DFT results

DFT (r2SCAN) gives Ni5RuRh6 in Cmmm a mean Bader basin volume (Ni) of 10.4 Å³, a mean Bader basin volume (Ru) of 13.4 Å³ and a mean Bader basin volume (Rh) of 14.3 Å³.
DFT (r2SCAN) predicts that tetragonal As2Pa in P4/nmm, No. 129 has a mean Bader basin volume (Pa) of 19.9 Å³ and a mean Bader basin volume (As) of 22.8 Å³.